First-principles data

When fcc Pb is calculated with optB86b-vdW, the cell volume V (4 atoms) is 123.6 Å³.
When wurtzite SnC (space group P6$_{3}$mc, #186) is calculated with GGA-PBE, the cell volume V (Z = 2) is 66.78 Å³ and the volume per atom is 16.69 Å³.
We ran LDA on In$_{2}$RhLi (space group Fm$\bar{3}$m, #225) and found that its unit cell volume is 254.8 Å³ and its number of atoms in the cell is 16.
When AsOCl$_{3}$ (space group Cmc2$_{1}$, #36) is calculated with rev-vdW-DF2, the unit cell volume is 562.0 Å³ and the number of atoms in the cell is 20.
We ran r²SCAN on IrRu3 (space group Cmmm) and found that its unit cell volume is 109.6 Å³ and its number of atoms in the cell is 8.
We ran GFN1-xTB (tight binding) on In2Al3As2P3 (space group Cm) and found that its unit-cell volume is 464.3 Å³ and its number of atoms in the cell is 20.
When Ba2Ni3N2 (space group Aea2) is calculated with r²SCAN, the volume of the conventional unit cell (Z = 4) is 539.3 Å³.
When AlPtMo$_{3}$Nb$_{3}$ (space group Pmm2, #25) is calculated with vdW-DF-C09, the volume of the conventional unit cell is 128.5 Å³, the number of formula units Z is 1 and the volume per atom is 16.07 Å³.
We ran HISS on CuWSe4 (space group P2/c) and found that its volume of the unit cell (Z = 2) is 236.4 Å³.
We ran r²SCAN on Ni$_{2}$Ta$_{3}$Si (space group Fd$\bar{3}$m, #227) and found that its unit cell volume is 1374 Å³ and its number of formula units Z is 16.
We ran PET-OMat-S (machine-learned potential) on Pd6Cu2Ge (space group C2/m) and found that its cell volume V is 262.1 Å³ and its number of atoms in the cell is 18.
We ran r²SCAN on FePO$_{4}$ (space group C2, #5) and found that its conventional cell volume (36 atoms) is 673.9 Å³ and its volume per atom is 18.72 Å³.
We ran r²SCAN on In$_{7}$As$_{3}$Sb$_{4}$ (space group R3, #146) and found that its unit cell volume (hexagonal axes, Z = 3) is 1353 Å³.
We ran BEEF-vdW on cuprite Cu$_{2}$O and found that its unit cell volume (Z = 2) is 82.58 Å³.
When V2NbMoO8 (space group Cmmm) is calculated with PET-OMat-S (machine-learned potential) (remark: doubtful: it relaxed to a cell whose proportions differ from the given one's by over 8%), the unit cell volume (24 atoms) is 272.5 Å³.
We ran HSE06 on KAg2 (space group Imma) and found that its cell volume V is 337.9 Å³, its number of atoms in the cell is 12 and its volume per atom is 28.16 Å³.